DFT results

[r²SCAN] Ti2S3 in R-3c, rhombohedral: volumetric mass density = 3.571 g/cc, mean nearest-neighbour distance = 2.447 angstrom, length of lattice vector a = 6.050 angstrom, c-axis length = 16.89 angstrom, average nearest-neighbor distance at the 6-coordinate Ti site = 2.453 angstrom [lab value: Ti2S3 (phase not stated): density 3.673 g/cm³ (298 K)]
[r²SCAN] Ti2NbB6 in R-3m, rhombohedral: volumetric mass density = 5.34 g/cc, formation energy with respect to competing phases = -7 meV atom⁻¹, E_coh = 6.90 eV atom⁻¹, density of states at the Fermi level = 0.23 per eV per atom
[r²SCAN] In3B2P5 in P4/mmm: volumetric mass density = 4.990 g/cc, mean nearest-neighbour distance = 2.365 angstrom, length of lattice vector a = 2.960 angstrom, c-axis length = 19.78 angstrom, average nearest-neighbor distance at the 5-coordinate B site = 2.188 angstrom
[r²SCAN+rVV10] ordered CsMg0.5Hg0.5Br3 in Fm-3m, cubic: volumetric mass density = 4.97 g/cc, formation energy with respect to competing phases = 36 meV atom⁻¹, E_coh = 2.81 eV atom⁻¹
[r²SCAN] Ti4Ni3Rh in R-3m, rhombohedral (remark: elastically unstable): volumetric mass density = 7.11 g/cc
[r²SCAN] ordered Na0.75Li0.25DyPd6O8 in Imm2, orthorhombic: volumetric mass density = 8.27 g/cc, formation energy with respect to competing phases = 1 meV atom⁻¹
[r²SCAN+rVV10] SnP2S7 in P2/c: volumetric mass density = 2.70 g/cc, formation energy with respect to competing phases = 62 meV atom⁻¹, E_coh = 3.48 eV atom⁻¹
[GGA-PBEsol] LaYC2 in Pmn21, orthorhombic: volumetric mass density = 5.20 g/cc, formation energy with respect to competing phases = 52 meV atom⁻¹, density of states at the Fermi level = 0.57 per eV per atom
[r²SCAN+rVV10] amorphous Ta57Ge43 oxide (remark: a learned potential made the glass): gravimetric density = 5.926 g/cc, modulus of elasticity in tension = 68.296 GPa, mean cationic coordination number ⟨CN⟩ = 4.968, mean bond distance = 1.878 angstrom, per-atom formation energy = -2.498 eV atom⁻¹
[r²SCAN+rVV10] Zn2As2O7 in P-3, trigonal: volumetric mass density = 5.61 g/cc, formation energy with respect to competing phases = 165 meV atom⁻¹, E_coh = 4.04 eV atom⁻¹
[r²SCAN] In2GaAs3 in I-4m2: volumetric mass density = 5.47 g/cc, formation energy with respect to competing phases = 22 meV atom⁻¹, E_coh = 3.10 eV atom⁻¹
[r²SCAN+rVV10] amorphous Si0.39B0.28Al0.2Zr0.13O1.76 (remark: a learned potential made the glass): gravimetric density = 2.666 g/cc, modulus of elasticity in tension = 65.137 GPa, mean cationic coordination number ⟨CN⟩ = 3.986, mean bond distance = 1.690 angstrom, per-atom formation energy = -2.964 eV atom⁻¹
[r²SCAN+rVV10] amorphous Si0.56Zr0.23Sr0.16Mg0.05OxNy (N/(N+O) = 0.54) (remark: a learned potential made the glass): specific mass = 3.82 g/cc
[r²SCAN] ordered Sn0.25Ge0.5Si0.25 in Pna21, orthorhombic: volumetric mass density = 4.92 g/cc, formation energy with respect to competing phases = 41 meV atom⁻¹, E_coh = 3.88 eV atom⁻¹
[GGA-PBEsol] MgHgPb2S2Se2 in P2/m: volumetric mass density = 7.540 g/cc, length of lattice vector a = 6.960 angstrom, b-axis lattice constant = 4.103 angstrom, c-axis length = 6.987 angstrom, conventional unit-cell parameter β = 108.1 degrees, mean Mg–neighbor distance (6 nearest neighbors) = 2.737 angstrom
[r²SCAN] Ba2Ge3 in Cmcm: volumetric mass density = 5.44 g/cc
[r²SCAN+rVV10] amorphous Sn0.48In0.38Ge0.14O1.81 (remark: a learned potential made the glass): gravimetric density = 6.351 g/cc, modulus of elasticity in tension = 106.657 GPa, mean cationic coordination number ⟨CN⟩ = 5.565, mean bond distance = 2.068 angstrom, per-atom formation energy = -1.760 eV atom⁻¹
[r²SCAN] CaMg3Ta2N6 in C2/m, monoclinic: volumetric mass density = 6.86 g/cc
[r²SCAN+rVV10] amorphous Al0.55Si0.45OxNy (N/(N+O) = 0.29) (remark: a learned potential made the glass): specific mass = 2.91 g/cc
[r²SCAN+rVV10] BiTe2 in C2/m, monoclinic: volumetric mass density = 7.40 g/cc, formation energy with respect to competing phases = 51 meV atom⁻¹, E_coh = 2.69 eV atom⁻¹
[r²SCAN+U] V2MoO5 in C2/c, monoclinic: volumetric mass density = 5.26 g/cc, formation energy with respect to competing phases = 27 meV atom⁻¹
[r²SCAN] Nb2Mo2V3CrC4 in I4mm: volumetric mass density = 7.492 g/cc, mean nearest-neighbour distance = 2.028 angstrom, length of lattice vector a = 4.411 angstrom, c-axis length = 14.37 angstrom, average distance from Cr to the nearest atom = 1.937 angstrom, average distance from V to the nearest atom = 1.969 angstrom
[r²SCAN] La6CoNiAg2 in R-3, rhombohedral: volumetric mass density = 6.52 g/cc
[r²SCAN] Ca4NiSe5 in R-3m, rhombohedral: volumetric mass density = 4.240 g/cc, mean nearest-neighbour distance = 2.864 angstrom, length of lattice vector a = 4.089 angstrom, c-axis length = 49.81 angstrom, average nearest-neighbor distance at the 6-coordinate Ni site = 2.692 angstrom
[r²SCAN+rVV10] amorphous Zn65W20Ga15 oxide (remark: a learned potential made the glass): specific mass = 5.81 g/cc
[r²SCAN] CaZn2F6 in P-31m, trigonal: volumetric mass density = 4.06 g/cc, formation energy with respect to competing phases = 17 meV atom⁻¹, E_coh = 4.27 eV atom⁻¹
[r²SCAN] Ho2Mo2C3 in C2/m, monoclinic: volumetric mass density = 9.07 g/cc, formation energy with respect to competing phases = -58 meV atom⁻¹, density of states at the Fermi level = 0.22 per eV per atom
[r²SCAN+rVV10] Rb4NaY2TaO8 in Cmce, orthorhombic: volumetric mass density = 5.58 g/cc, formation energy with respect to competing phases = 65 meV atom⁻¹, E_coh = 5.46 eV atom⁻¹
[r²SCAN+rVV10] amorphous Si0.69Al0.31OxNy (N/(N+O) = 0.17) (remark: a learned potential made the glass): gravimetric density = 2.646 g/cc, modulus of elasticity in tension = 116.720 GPa, mean cationic coordination number ⟨CN⟩ = 4.095, mean bond distance = 1.702 angstrom, per-atom formation energy = -2.628 eV atom⁻¹
[r²SCAN] CaPt3P2F2 in P-1, triclinic, spin polarisation off: volumetric mass density = 9.33 g/cc, E_coh = 5.27 eV atom⁻¹, density of states at the Fermi level = 0.238 per eV per atom
[r²SCAN+rVV10] amorphous S76Sb24 (remark: a learned potential made the glass): specific mass = 3.31 g/cc
[r²SCAN] Na3Ga4Nb3N10 in P3m1, trigonal: volumetric mass density = 5.42 g/cc, formation energy with respect to competing phases = 41 meV atom⁻¹, E_coh = 4.91 eV atom⁻¹, density of states at the Fermi level = 0.08 per eV per atom